formula  theory  cell volume [Å³]  number of atoms in the cell  volume per atom [Å³]
pyrochlore samarium stannate  hybrid DFT (HSE06)  1161  88  13.19